First-principles data

Compound  Space group  System  Functional  Result  measured
Li2PbGeSe4  I-42m  -  r2SCAN  softest optical mode frequency at q = 0 (negative if unstable) -32.41 cm-1; mean electronic dielectric constant ε∞ 8.182; isotropically averaged refractive index n(λ → ∞) 2.860; ne − no 0.000  -
BGaAl3As5  Imm2  -  PBEsol  softest optical mode frequency at q = 0 (negative if unstable) 60.51 cm-1  -
Cu2CdSiSeTe3  Cm  uniaxial strain ∥ [100]: -2%  HSE06  softest optical mode frequency at q = 0 (negative if unstable) 45.54 cm-1  -
SnPt2Se6  P-3m1  +1.5% biaxial strain parallel to (0001)  r²SCAN+D3(BJ)  softest optical mode frequency at q = 0 (negative if unstable) 22.70 cm-1  -
ScPdAg4  F-43m  -  MACE-MPA-0 (machine-learned potential)  softest optical mode frequency at q = 0 (negative if unstable) -40.28 cm-1  -
KPbTa2O6  Fm-3m  -  PBEsol  softest optical mode frequency at q = 0 (negative if unstable) 31.93 cm-1  -
LiHfIrSn  F-43m  -  PET-MAD-S 1.6+D3(BJ) (machine-learned potential)  softest optical mode frequency at q = 0 (negative if unstable) 139.0 cm-1; average lattice thermal conductivity at 300 K 7.280 W/mK; κl,avg (300 K, no isotope scattering) 7.416 W/mK  -
δ-Pd2Al3  P-3m1  -  optPBE-vdW  softest optical mode frequency at q = 0 (negative if unstable) 132.1 cm-1  -
CaPtWO6  P312  -  r2SCAN  softest optical mode frequency at q = 0 (negative if unstable) 103.4 cm-1  -
Mg3CuGa3Ge2  P-62m  -  PBEsol  softest optical mode frequency at q = 0 (negative if unstable) 75.34 cm-1; basal-plane resistivity due to electron-phonon scattering at 300 K 18.11 μΩ·cm; ρc (phonon-limited, 300 K) 13.84 μΩ·cm; λe-ph 0.462; electron MFP at 300 K 9.411 nm  -
LuBrI2  P2_1/m  using the LaBrI2 cell parameters  r2SCAN  softest optical mode frequency at q = 0 (negative if unstable) 21.77 cm-1; mean electronic dielectric constant ε∞ 4.649; isotropically averaged refractive index n(λ → ∞) 2.156  -
MgRh2Al  P4/mmm  -  MACE-MPA-0 (machine-learned potential)  softest optical mode frequency at q = 0 (negative if unstable) 125.7 cm-1  -
IrRhAl4  C2/m  -  PBEsol  softest optical mode frequency at q = 0 (negative if unstable) 109.4 cm-1  -
CaZrSn2O7  C2  -  PBEsol  softest optical mode frequency at q = 0 (negative if unstable) 57.75 cm-1; mean electronic dielectric constant ε∞ 3.878; isotropically averaged refractive index n(λ → ∞) 1.969  -
In3Al2P2Bi3  R3m  on the lattice of In3Al2P2Sb3  PBEsol  softest optical mode frequency at q = 0 (negative if unstable) 13.06 cm-1  -
Cu2CdGeS2Se2  Fmm2  -3.6% biaxial strain in the (001) plane  PBEsol  softest optical mode frequency at q = 0 (negative if unstable) 48.34 cm-1  -
InGaV2O8  C2/m  -  PBEsol  softest optical mode frequency at q = 0 (negative if unstable) 121.7 cm-1  -
IrCuMg4  P4/mmm  -  PBEsol  softest optical mode frequency at q = 0 (negative if unstable) 95.59 cm-1; basal-plane resistivity due to electron-phonon scattering at 300 K 6.390 μΩ·cm; ρc (phonon-limited, 300 K) 6.460 μΩ·cm; λe-ph 0.191; electron MFP at 300 K 23.23 nm  -
KCdSbCl6  P312  -  PBEsol  softest optical mode frequency at q = 0 (negative if unstable) 29.78 cm-1; mean electronic dielectric constant ε∞ 3.283; isotropically averaged refractive index n(λ → ∞) 1.812; ne − no -0.186  -
KNa2POS3  Cm  +3% biaxial strain parallel to (001)  r2SCAN  softest optical mode frequency at q = 0 (negative if unstable) 59.52 cm-1; mean electronic dielectric constant ε∞ 3.223; isotropically averaged refractive index n(λ → ∞) 1.795  -
Al4N3P  P3m1  -  PBEsol  softest optical mode frequency at q = 0 (negative if unstable) 98.44 cm-1  -
CdZnSi2As4  I-4  -  PBEsol  softest optical mode frequency at q = 0 (negative if unstable) 56.26 cm-1  -
CuS  P6_3mc  -2.4% biaxial strain parallel to (0001)  PBEsol  softest optical mode frequency at q = 0 (negative if unstable) 28.00 cm-1  -
Ta2ZnAl  Amm2  +3% biaxial strain parallel to (001)  PBEsol  softest optical mode frequency at q = 0 (negative if unstable) 68.36 cm-1  -
Ga7AlSb8  R3m  -  PBEsol  softest optical mode frequency at q = 0 (negative if unstable) 23.09 cm-1; average lattice thermal conductivity at 300 K 24.49 W/mK; phonon thermal conductivity κph in the plane normal to c at 300 K 25.72 W/mK; κL along the c axis at 300 K 22.02 W/mK; κl,avg (300 K, no isotope scattering) 25.02 W/mK  -
Cd2Zn2S3Te  P3m1  -  PBEsol  softest optical mode frequency at q = 0 (negative if unstable) 26.29 cm-1  -
LiAg2SbS4  I-4  uniaxial strain ∥ [110]: +1%  PET-OMat-S (machine-learned potential)  softest optical mode frequency at q = 0 (negative if unstable) 31.19 cm-1  -
NaLiBe2Sb2  P-3m1  uniaxial strain ∥ [11-20]: +3.6%, transverse dimensions constant  AM05  softest optical mode frequency at q = 0 (negative if unstable) 41.68 cm-1  -
IrAl7  Pmmm  -  PET-OMAD-S (machine-learned potential)  softest optical mode frequency at q = 0 (negative if unstable) 82.97 cm-1  -
Mg3IrAu2  P4/mmm  -  r2SCAN  softest optical mode frequency at q = 0 (negative if unstable) 59.03 cm-1  -
ZnAl2O4  Imma  -  PBEsol  softest optical mode frequency at q = 0 (negative if unstable) 113.0 cm-1; average lattice thermal conductivity at 300 K 16.14 W/mK; κl,avg (300 K, no isotope scattering) 16.54 W/mK  ZnAl2O4 (Fd-3m): thermal conductivity = 27.3 W/(m K) (ceramic, 97.0% dense, xenon flash)
GaAl4N2As3  I-4m2  -  PBEsol  softest optical mode frequency at q = 0 (negative if unstable) 61.37 cm-1  -